Calculated properties

PaSnN [P4/nmm] by DFT-r2SCAN → ε2^inter(0.5 eV) 28, ε2^inter(0.75 eV) 25, ε2^inter(1 eV) 22, ε2^inter(1.25 eV) 20, ε2^inter(1.5 eV) 20, ε2^inter(2 eV) 23